three-coordinate fluorine with a neighboring silicon atom in polar-phase HfO2 at a relative chemical potential Δμ(O) of −3.7 eV
functional: r²SCAN (Freysoldt)
remark: Fermi level 2 eV below the conduction edge
E_form: 1.18 eV